H in an interstitial position (H_i) in orthorhombic sodium cadmium arsenide NaCdAs (space group No. 62) was studied in r2SCAN with HSE06 band edges, where its ε(0/+) − Ev equals 0.23 eV and its Ec − ε(0/+) equals 0.00 eV.

Within DFT (r2SCAN), Cu in an interstitial position (Cu_i) in amorphous Sc2O3 (⟨…⟩ over sites) (remark: the same calculation in HSE06 failed its lab check; a learned potential made the glass) is found to have an ε(+/2+) − Ev of 1.47 eV, an ε(0/+) − Ev of 3.66 eV, an ε(-/0) − Ev of 3.17 eV and an ε(-/+) − Ev of 3.42 eV.

Sb-site C (CSb) in orthorhombic strontium magnesium bismuth antimonide Sr2MgBiSb (space group No. 36) was studied in hybrid DFT (HSE06), where its ε(-/0) − Ev equals 0.51 eV and its Ec − ε(-/0) equals 0.67 eV.

Within hybrid DFT (HSE06), O-site N (NO) in tetragonal tricadmium silicate (space group No. 129) (crystallographic site 8i, (x, y, z) = (0.25, 0.56, 0.3)) is found to have an ε(0/+) − Ev of 0.48 eV, an Ec − ε(0/+) of 2.03 eV, an ε(-/0) − Ev of 1.44 eV and an Ec − ε(-/0) of 1.07 eV.